DFT results

DFT-LDA gives ordered Zr$_{3}$Sn$_{0.5}$Si$_{0.5}$ in Pm-3 a near-Fermi-level density of states (DOS, window half-width ≈ 0.4 eV) of 1.213 states/eV per atom, an enthalpy of mixing ΔH$_{mix}$ from the Pm-3n end members Zr$_{3}$Si and Zr$_{3}$Sn of 14.86 meV per atom and a highest phonon frequency at q = 0 for the cell used in the calculation of 232.3 cm-1.